First-principles data

Within r²SCAN+rVV10 with HSE06 band edges, the KMgF<sub>3</sub>(100)/BaWO<sub>4</sub>(001) heterointerface is found to have a valence band step from BaWO<sub>4</sub> to KMgF<sub>3</sub> of -0.791 eV and a conduction band step from BaWO<sub>4</sub> to KMgF<sub>3</sub> of 2.79 eV.

Within DFT-r2SCAN, Rb<sub>2</sub>PbCr<sub>2</sub>O<sub>8</sub>(11-20) surface (space group No. 166) (top layer 2 O, then Rb<sub>2</sub>PbCr<sub>2</sub>O<sub>4</sub>, from the bulk band edges) is found to have a valence band maximum below the vacuum level of 7.07 eV.

CuInMo2O8 (space group C2/c) (at 300 K) was studied in DFT-r2SCAN, where its median speed of heat-carrying phonons along the highest-κ direction equals 2.2 km/s and its median phonon scattering time for heat-carrying modes in the direction of best heat conduction equals 5.0 ps.

Cd<sub>3</sub>MnTe<sub>4</sub> (space group No. 160) (ferromagnetic configuration) was studied in DFT-r2SCAN, where its calculated energy band gap equals 0.99 eV.